Computed values

| compound | symmetry | theory | density of states at the Fermi level [per eV per atom] |
|---|---|---|---|
| Lu3As2Se | No. 164 | DFT-r2SCAN | 0.22 |
| Mn2RuAl | F-43m | DFT-r2SCAN | 0.34 |
| Ba2Pd2In | No. 43 | DFT-r2SCAN | 0.69 |
| ordered Ba2.5Sr0.5Pt2 | No. 12 | DFT-r2SCAN | 0.42 |
| Mn3Be2Si4 | No. 15 | DFT-r2SCAN | 0.15 |
| Pd3Pt7Cu2 | P2/m | DFT-r2SCAN | 1.27 |
| Sc8CoSn2 | No. 71 | DFT-r2SCAN | 0.89 |
| Au2AlSn | No. 166 | DFT-r2SCAN | 0.32 |
| MgCu8In3 | R3m | DFT-r2SCAN | 0.33 |
| HfZrAu2Ga2 | P-6m2 | DFT-r2SCAN | 0.30 |
| Ba2BiGaO6 | Fm-3m | DFT-r2SCAN | 0.041 |
| V3Ru2Pt3 | No. 71 | DFT-r2SCAN | 0.80 |
| Ti13S24 | No. 2 | DFT-r2SCAN | 0.40 |
| Mn4ZnGa3 | No. 47 | DFT-r2SCAN | 0.52 |
| Hf3NbZn4 | No. 123 | DFT-r2SCAN | 0.24 |
| TaIr2Pd | No. 123 | DFT-r2SCAN | 0.67 |
| CsAgCmSe3 | Cmcm | r²SCAN+rVV10 | 0.57 |
| Ba2IrSi | P-3m1 | DFT-r2SCAN | 0.43 |
| Nb3S5 | No. 1 | DFT-r2SCAN | 0.086 |
| YMgNi | No. 51 | DFT-r2SCAN | 0.67 |
| Ti3CoAu | No. 63 | DFT-r2SCAN | 0.70 |
| La2Co3RhAs4 | No. 115 | DFT-r2SCAN | 0.44 |
| LaAu2GeSi | No. 107 | DFT-r2SCAN | 0.27 |
| CaNiRhO4 | No. 15 | r²SCAN+U | 0.14 |